Computed values

formula, symmetry, theory, other spins edge below the valence band top [eV], other spins edge above the conduction band bottom [eV]
Li8PuS6, R-3, r2SCAN meta-GGA, 0.60, 1.16
CaLaFeMoO6, Pc, r²SCAN+U, 1.22, 1.27
C12H20CoN6O8S2, C2/m, r²SCAN+rVV10, 0.83, 0.00
Mg30TiVO32, P4/mmm, r²SCAN+U, 1.00, 0.01
(H3O)2UF6, C2/m, r²SCAN+rVV10, 4.44, 0.60
CsCe2Br7, Pnma, r²SCAN+U, 1.17, 0.86
BaSr2F8, Cm, r2SCAN meta-GGA, 0.04, 6.70
C20H20Cl2CoN4O10, P-1, r²SCAN+rVV10, 0.39, 0.32
Cu2Fe3P6TeO24, P1, r²SCAN+U, 0.06, 0.47
V7Sb3O24, P1, r²SCAN+U, 1.77, 0.14
GaMo4Te8, F-43m, r²SCAN+rVV10, 0.15, 0.60
CaW2O6, C2/m, r²SCAN+U, 2.19, 0.64
CrPaCl6, C2/m, r²SCAN+U+rVV10, 2.92, 0.85
Tl3CmCl6, P21/c, r²SCAN+rVV10, 0.33, 0.33
AgWCl6, P-1, r²SCAN+U+rVV10, 0.62, 0.73
BiCm3Sn4O14, R-3m, r2SCAN meta-GGA, 0.14, 0.05
Cs3Ce3PaSe8, R-3m, r²SCAN+rVV10, 0.21, 0.03
KCeGeS4, P21, r²SCAN+rVV10, 1.42, 0.42
SrCeO2Br, Cmc21, r²SCAN+U, 2.82, 0.09
Rb2VO(P2O7), P212121, r²SCAN+U, 1.43, 0.71
Cs3VBr6, R-3c, r²SCAN+U+rVV10, 0.30, 1.24
RbTlMoBr6, P-31c, r²SCAN+U+rVV10, 0.67, 2.78
Na3Ni3AsO8, P-1, r²SCAN+U, 0.95, 1.71
Tl2NiInF6, Fm-3m, r²SCAN+U, 3.53, 0.92
Tl2MnBr5, Cm, r²SCAN+U+rVV10, 0.35, 2.54
Cs2NaUBr6, Fm-3m, r²SCAN+U, 2.49, 0.13
SrPuCl4, C2/c, r²SCAN+U, 3.88, 0.81
KNaCe2S4, Imma, r²SCAN+rVV10, 2.21, 0.19
Eu3GdV4O16, C222, r2SCAN meta-GGA, 0.28, 2.60
Fr2AgF4, Cmce, r2SCAN meta-GGA, 0.53, 2.99
Cu2CoMn3(PO4)6, P1, r²SCAN+U, 0.70, 0.34
Fe4Ti2O9, P1, r²SCAN+U, 0.05, 0.29